First-principles data

DFT-r2SCAN predicts that Nb5Si4 [P63/mcm] has a plasma energy of 3.16 eV, an RMS Fermi velocity of 3.70 ×10⁵ m/s, a resistivity–mean free path product (ρλ) of 19.3 ×10⁻¹⁶ Ω m², a lowest plasma frequency ωp of 2.95 eV, a maximum plasma frequency of 3.54 eV and a resistivity scaling figure of merit ρλ for the best axis of 16.1 ×10⁻¹⁶ Ω m².

DFT-r2SCAN predicts that HfZr₂NiPd₃As₄ [Pm, No. 6] has a plasma energy of 1.02 eV, an RMS Fermi velocity of 2.72 ×10⁵ m/s, a resistivity–mean free path product (ρλ) of 138 ×10⁻¹⁶ Ω m², a lowest plasma frequency ωp of 0.78 eV, a maximum plasma frequency of 1.12 eV and a resistivity scaling figure of merit ρλ for the best axis of 100 ×10⁻¹⁶ Ω m².